HSE06+SOC predicts that electron transport in chalcopyrite CuBSe₂ in I-42d, No. 122 has a thermoelectric power (TEP) at room temperature with doping of 1e+18 per cubic centimetre of -381 uV/K, a thermoelectric power (TEP) at room temperature with doping of 1e+19 per cubic centimetre of -193 uV/K, a thermoelectric power (TEP) at room temperature with doping of 1e+20 per cubic centimetre of -72 uV/K and a thermoelectric power (TEP) at room temperature with doping of 1e+21 per cubic centimetre of -35 uV/K.